First-principles data

Formula; Symmetry; Case; Method; Remark; Result; lab value
tungsten-niobium metallic glass (63 at.% W and 37 at.% Nb); -; -; r2SCAN; a learned potential made the glass; "density 14.457 g/cm³; mean coordination 12.857; mean bond length 2.940 Å; formation energy 0.314 eV/atom"; -
NaMgBN2; I-4m2, no. 119; -; HSE06+BSE; -; "binding energy of the lowest direct exciton 1.156 eV; energy of the lowest bright exciton 3.402 eV; refractive index at 589 nm with excitons 1.893"; -
LaPt2Ga5; Immm, no. 71; -; r2SCAN; -; states at Fermi level with spin-orbit coupling 0.28 per eV per atom; -
CaLuO(BO3); Pnma, no. 62; at 600 kelvin; r2SCAN; -; "lattice thermal conductivity within one 100 nm grain (a) 1.0 W/(m K); lattice thermal conductivity within one 100 nm grain (b) 2.0 W/(m K); lattice thermal conductivity within one 100 nm grain (c) 1.3 W/(m K)"; -
BaMg2GaO4F; I4/mcm, no. 140; -; PBEsol; -; formation energy -2.56 eV per atom; -
ordered In0.5Al0.5Ni; P4/mmm, no. 123; -; LDA; -; "density of states within about 0.2 eV of the Fermi level 0.424 states/eV per atom; mean Fermi velocity 6.692 10⁵ m/s"; -
ScInSe2O8; P-3m1, no. 164; -; r2SCAN; -; formation energy -1.41 eV per atom; -
KNiGa2(PO4)3·2H2O; C2/c, no. 15; -; r²SCAN+U; -; "mean on site force constant (K) 18 N/m; mean on site force constant (Ni) 197 N/m; mean on site force constant (Ga) 350 N/m; mean on site force constant (H) 268 N/m; mean on site force constant (P) 1025 N/m; mean on site force constant (O) 395 N/m"; -
MnPt3O8; R-3m, no. 166; -; r²SCAN+rVV10; -; distance to the next valence band of its spin 0.07 eV; -
rutile-type ferrous fluoride; -; -; r²SCAN+U; -; net magnetic moment 0.00 μB per atom; "FeF2 (amorphous): saturation moment per atom 1.3 μB (film, approximate; saturated at high field, below 21 K, magnetization)"
Y2Pt4InGa; P-3m1; Zn substituting for Pt (next to 3 Ga, 4 Pt and 4 Y), 25% Zn; HSE06; -; density of states within about 0.4 eV of the Fermi level 0.355 states/eV per atom; -
KNa2GaO3; Pnma, no. 62; -; r2SCAN; -; formation energy -1.82 eV per atom; -
NiSnTeO6; P-31c, no. 163; -; r²SCAN+U; -; "bulk over shear modulus 2.08; longitudinal sound speed 6.08 km/s; transverse sound speed 3.29 km/s; mean sound speed 3.67 km/s; Debye temperature 485 K; minimum lattice thermal conductivity 1.4 W/(m K)"; -
Tb3CuSiSe7; P63; Co on Cu's site; HSE06; 4f levels left out; "transition level above valence band (+1/0) 1.10 eV; transition level below conduction band (+1/0) 1.26 eV"; -
ZrAuGe2; P4/nmm, no. 129; -; HSE12s; -; lowest optical phonon at the zone centre (negative if imaginary) 23.53 cm⁻¹; -
Ni3CrTe4; P-43m, no. 215; -; HSE06; -; computed band gap 0.00 eV; -
MgAg6Au5; C2/m, no. 12; -; r2SCAN; -; "field gradient Vzz (Mg) 0.78 ×10²¹ V/m²; field gradient's asymmetry (Mg) 0.23; quadrupole coupling size (Mg) 3.75 MHz; highest NQR line (Mg) 1.11 MHz"; -
Rh4Zn3In; R-3m, no. 166; -; r2SCAN; -; volume 14.1 Å³ per atom; -
SnHg3STe3; Pmm2, no. 25; -; PBEsol; -; volume 26.5 Å³ per atom; -
NbTi2C3; P-3m1; (10-10) surface, 5.3 Å film; PET-OMAD-S (machine-learned potential); -; surface energy 3.97 J/m²; -
Hf3Cu2Ge3; Cmcm; -; r2SCAN; -; states at the Fermi level 0.43 per eV per atom; -
ZrNb2Al5; I4/mmm, no. 139; -; r2SCAN; -; "field gradient Vzz (Zr) 0.28 ×10²¹ V/m²; field gradient's asymmetry (Zr) 0.00; quadrupole coupling size (Zr) 1.17 MHz; highest NQR line (Zr) 0.351 MHz; field gradient Vzz (Nb) 4.50 ×10²¹ V/m²; field gradient's asymmetry (Nb) 0.00"; -
C10H10F2O4S2; P-1; -; r²SCAN+rVV10; -; formation energy -0.43 eV per atom; -
TiSiCSn; R3m, no. 160; -; HSE06; -; "density of states within about 0.2 eV of the Fermi level 0.462 states/eV per atom; spin polarisation near the Fermi level 50.59 %; largest spin moment on one atom 1.356 μB"; -
KCdIrCl6; P312, no. 149; -; r²SCAN+rVV10; -; formation energy -1.32 eV per atom; -
Nb4MoSe10; R3m, no. 160; -; r²SCAN+rVV10; -; formation energy -0.95 eV per atom; -
SrCd2Br6; C2/m, no. 12; -; r²SCAN+rVV10; -; mean electron effective mass 0.41 electron masses; -
Cu4Hg2SiGeS8; Amm2, no. 38; -; LAK; -; computed smallest direct gap 0.712 eV; -
iron-tantalum-boron metallic glass (65 at.% Fe, 10 at.% Ta and 25 at.% B); -; -; r2SCAN; a learned potential made the glass; density 8.80 g/cm³; -
MgPd4Sn; C2/m, no. 12; -; r2SCAN; -; "reflectance (450 nm) 45 %; reflectance (550 nm) 55 %; reflectance (633 nm) 61 %; reflectance (650 nm) 62 %"; -
ordered Zr0.5Ti0.5O2; Pc, no. 7; -; r²SCAN+rVV10; -; net magnetic moment 0.00 μB per atom; -
one-dimensional long-period superstructure PdCu3; P4/mmm; (100) surface; r2SCAN; -; surface energy 1.76 J/m²; -